When C4H8N10O8 (P-1) is calculated with r2SCAN+D3(BJ), the distance from H to its farthest first-shell neighbor is 1.035 Å.